Simulation summary

| crystal | space group | method | result |
|---|---|---|---|
| CaLaAg2 | P4/mmm | r²SCAN | occupation n_5d per La atom 2.6; occupied La 5d band center relative to the Fermi level -1.68 eV; occupation n_4f per La atom 0.1; occupied La 4f band center relative to the Fermi level -1.67 eV; occupation n_4d per Ag atom 9.8; occupied Ag 4d band center relative to the Fermi level -5.06 eV |
| intermetallic YAu₃ | P6₃/mmc | r²SCAN | occupation n_4d per Y atom 2.1; occupied Y 4d band center relative to the Fermi level -3.20 eV; occupation n_5d per Au atom 9.7; occupied Au 5d band center relative to the Fermi level -4.61 eV |
| intermetallic Sc₃Pt₂Ga₃ | P6̄2m | r²SCAN | occupation n_3d per Sc atom 1.8; occupied Sc 3d band center relative to the Fermi level -2.57 eV; occupation n_5d per Pt atom 9.0; occupied Pt 5d band center relative to the Fermi level -3.94 eV; occupation n_4s per Ga atom 1.2; occupied Ga 4s band center relative to the Fermi level -6.35 eV |
| yttrium nickel platinum germanide (Y₂NiPt₃Ge₄) | P4̄m2 | r²SCAN | occupation n_4d per Y atom 2.0; occupied Y 4d band center relative to the Fermi level -2.74 eV; occupation n_3d per Ni atom 8.9; occupied Ni 3d band center relative to the Fermi level -1.83 eV; occupation n_5d per Pt atom 9.0; occupied Pt 5d band center relative to the Fermi level -4.24 eV |
| intermetallic Gd₃Co | Pnma | r²SCAN | occupation n_5d per Gd atom 2.2; occupied Gd 5d band center relative to the Fermi level -1.41 eV; occupation n_4f per Gd atom 7.0; occupied Gd 4f band center relative to the Fermi level -5.30 eV; occupation n_3d per Co atom 7.9; occupied Co 3d band center relative to the Fermi level -1.84 eV |
| BaZnB₂O₅ | C2 | r²SCAN | occupation n_2p per O atom 5.1; centroid of the occupied O 2p PDOS (E_VBM = 0) -3.03 eV |
| iron titanium oxide (Fe₇Ti₃O₁₅) | Cc | r2SCAN+U | occupation n_3d per Fe atom 5.9; centroid of the occupied Fe 3d PDOS (E_VBM = 0) -5.51 eV; occupation n_3d per Ti atom 1.9; centroid of the occupied Ti 3d PDOS (E_VBM = 0) -4.96 eV; occupation n_2p per O atom 5.1; centroid of the occupied O 2p PDOS (E_VBM = 0) -4.37 eV |
| intermetallic CaLaMg₁₀ | Pmmm | r²SCAN | occupation n_5d per La atom 3.0; occupied La 5d band center relative to the Fermi level -1.15 eV; occupation n_4f per La atom 0.1; occupied La 4f band center relative to the Fermi level -0.86 eV |
| C17H14N2O | P-1 | r2SCAN+rVV10 | occupation n_2p per C atom 2.8; centroid of the occupied C 2p PDOS (E_VBM = 0) -5.10 eV; occupation n_1s per H atom 0.7; centroid of the occupied H 1s PDOS (E_VBM = 0) -5.76 eV; occupation n_2p per O atom 4.2; centroid of the occupied O 2p PDOS (E_VBM = 0) -4.70 eV |
| C₂₀H₂₆CuN₄O₈ | P1̄ | r2SCAN+rVV10 | occupation n_2p per N atom 3.1; centroid of the occupied N 2p PDOS (E_VBM = 0) -5.77 eV; occupation n_1s per H atom 0.6; centroid of the occupied H 1s PDOS (E_VBM = 0) -6.61 eV; occupation n_3d per Cu atom 9.3; centroid of the occupied Cu 3d PDOS (E_VBM = 0) -2.72 eV |
| cesium iridium silver hydride (Cs₂IrAgH₆) | P3̄m1 | r²SCAN | occupation n_5p per Cs atom 6.0; centroid of the occupied Cs 5p PDOS (E_VBM = 0) -8.00 eV; occupation n_5d per Ir atom 8.1; centroid of the occupied Ir 5d PDOS (E_VBM = 0) -1.47 eV; occupation n_4d per Ag atom 9.9; centroid of the occupied Ag 4d PDOS (E_VBM = 0) -2.49 eV |
| cesium titanium bromide (CsTiBr₄) | C2/c | r2SCAN+U+rVV10 | occupation n_5p per Cs atom 6.0; centroid of the occupied Cs 5p PDOS (E_VBM = 0) -7.44 eV; occupation n_3d per Ti atom 2.5; centroid of the occupied Ti 3d PDOS (E_VBM = 0) -1.81 eV; occupation n_4p per Br atom 5.5; centroid of the occupied Br 4p PDOS (E_VBM = 0) -2.17 eV |
| sodium chromium selenide (NaCr₅Se₈) | C2/m | r²SCAN | occupation n_3d per Cr atom 4.7; centroid of the occupied Cr 3d PDOS (E_VBM = 0) -2.40 eV; occupation n_4p per Se atom 4.6; centroid of the occupied Se 4p PDOS (E_VBM = 0) -3.09 eV |
| ZrFeGe3 | Pbcm | r²SCAN | occupation n_4d per Zr atom 3.2; occupied Zr 4d band center relative to the Fermi level -2.38 eV; occupation n_3d per Fe atom 6.8; occupied Fe 3d band center relative to the Fermi level -2.74 eV; occupation n_4s per Ge atom 1.4; occupied Ge 4s band center relative to the Fermi level -8.67 eV |
| lead zirconium titanium oxide (Pb₄Zr₃TiO₁₂) | P1 | r²SCAN | occupation n_6s per Pb atom 1.8; centroid of the occupied Pb 6s PDOS (E_VBM = 0) -5.52 eV; occupation n_6p per Pb atom 0.9; centroid of the occupied Pb 6p PDOS (E_VBM = 0) -2.98 eV; occupation n_4d per Zr atom 1.8; centroid of the occupied Zr 4d PDOS (E_VBM = 0) -3.35 eV |
| thallium molybdenum oxide (Tl₃Mo₁₀O₃₀) | C2/m | r2SCAN+U | occupation n_2p per O atom 4.7; occupied O 2p band center relative to the Fermi level -4.75 eV |
| intermetallic ScTiGa₂ | P4/mmm | r²SCAN | occupation n_3d per Sc atom 2.0; occupied Sc 3d band center relative to the Fermi level -1.90 eV; occupation n_3d per Ti atom 2.9; occupied Ti 3d band center relative to the Fermi level -1.52 eV; occupation n_4s per Ga atom 1.1; occupied Ga 4s band center relative to the Fermi level -6.67 eV |
| intermetallic Sc₃CoRu₂Sn₃ | P6̄2m | r²SCAN | occupation n_5s per Sn atom 1.4; occupied Sn 5s band center relative to the Fermi level -7.91 eV; occupation n_5p per Sn atom 2.9; occupied Sn 5p band center relative to the Fermi level -3.15 eV |
| Li₂Ti₂Ni₂GaAl | P4̄m2 | r²SCAN | occupation n_3d per Ti atom 3.0; centroid of the occupied Ti 3d PDOS (E_VBM = 0) -1.35 eV; occupation n_3d per Ni atom 8.8; centroid of the occupied Ni 3d PDOS (E_VBM = 0) -2.05 eV; occupation n_4s per Ga atom 1.2; centroid of the occupied Ga 4s PDOS (E_VBM = 0) -6.66 eV |
| intermetallic LaNiCuAl₅ | Imm2 | r²SCAN | occupation n_3d per Cu atom 9.7; occupied Cu 3d band center relative to the Fermi level -4.26 eV; occupation n_3p per Al atom 2.2; occupied Al 3p band center relative to the Fermi level -3.59 eV |
| yttrium zirconium germanide (Y₂Zr₃Ge₄) | P2₁/c | r²SCAN | occupation n_4d per Y atom 2.1; occupied Y 4d band center relative to the Fermi level -2.12 eV; occupation n_4d per Zr atom 3.1; occupied Zr 4d band center relative to the Fermi level -1.82 eV; occupation n_4s per Ge atom 1.3; occupied Ge 4s band center relative to the Fermi level -8.68 eV |
| As₂SeS₂ | R3̄m | r2SCAN+rVV10 | occupation n_4s per As atom 1.9; centroid of the occupied As 4s PDOS (E_VBM = 0) -10.30 eV; occupation n_4p per As atom 2.6; occupation n_4p per Se atom 4.4; centroid of the occupied Se 4p PDOS (E_VBM = 0) -2.92 eV; occupation n_3p per S atom 4.3 |
| magnesium vanadium oxide (MgV₄O₁₀) | Pm | r2SCAN+U | occupation n_3d per V atom 2.9; centroid of the occupied V 3d PDOS (E_VBM = 0) -4.43 eV; occupation n_2p per O atom 4.8; centroid of the occupied O 2p PDOS (E_VBM = 0) -4.06 eV |
| palladium tin selenide (Pd₈Sn₂Se) | C2/m | r²SCAN | occupation n_4d per Pd atom 9.3; occupied Pd 4d band center relative to the Fermi level -2.95 eV; occupation n_5s per Sn atom 1.3; occupied Sn 5s band center relative to the Fermi level -8.27 eV; occupation n_5p per Sn atom 2.6; occupied Sn 5p band center relative to the Fermi level -4.05 eV |
| C₁₅H₁₈O₂ | P1̄ | r2SCAN+rVV10 | occupation n_2p per C atom 2.9; centroid of the occupied C 2p PDOS (E_VBM = 0) -4.48 eV; occupation n_1s per H atom 0.7; centroid of the occupied H 1s PDOS (E_VBM = 0) -5.19 eV; occupation n_2p per O atom 4.7; centroid of the occupied O 2p PDOS (E_VBM = 0) -4.44 eV |
| Fe₂CrTi₃(PO₄)₆ | P1 | r2SCAN+U | occupation n_3p per P atom 1.0; centroid of the occupied P 3p PDOS (E_VBM = 0) -7.80 eV; occupation n_2p per O atom 5.0; centroid of the occupied O 2p PDOS (E_VBM = 0) -5.57 eV |
| intermetallic Zr₂RuGa₈ | P4/mmm | r²SCAN | occupation n_4p per Ga atom 2.0; occupied Ga 4p band center relative to the Fermi level -4.07 eV |
| SrLuIO₆ | P3̄1c | r²SCAN | occupation n_2p per O atom 5.0; centroid of the occupied O 2p PDOS (E_VBM = 0) -2.09 eV |
| gallium niobium fluoride (GaNbF₆) | P312 | r²SCAN | occupation n_4s per Ga atom 1.9; centroid of the occupied Ga 4s PDOS (E_VBM = 0) -0.97 eV; occupation n_4p per Ga atom 0.3; centroid of the occupied Ga 4p PDOS (E_VBM = 0) -4.33 eV; occupation n_4d per Nb atom 2.2; centroid of the occupied Nb 4d PDOS (E_VBM = 0) -5.28 eV |
| bismuth manganese selenide (Bi₂MnSe₄) | C2/m | r2SCAN+rVV10 | occupation n_6s per Bi atom 2.0; centroid of the occupied Bi 6s PDOS (E_VBM = 0) -10.75 eV; occupation n_6p per Bi atom 2.3; occupation n_3d per Mn atom 5.3; centroid of the occupied Mn 3d PDOS (E_VBM = 0) -3.11 eV; occupation n_4p per Se atom 4.7 |
| rubidium lead neptunium telluride (Rb₃Pb₂NpTe₆) | C2/m | r2SCAN+rVV10 | occupation n_4p per Rb atom 6.0; occupied Rb 4p band center relative to the Fermi level -11.05 eV; occupation n_6s per Pb atom 1.9; occupied Pb 6s band center relative to the Fermi level -7.16 eV; occupation n_6p per Pb atom 1.8; occupation n_6d per Np atom 2.3 |
| C₈H₈O₆Zn | C2/c | r2SCAN+rVV10 | occupation n_2p per O atom 4.9; centroid of the occupied O 2p PDOS (E_VBM = 0) -3.31 eV |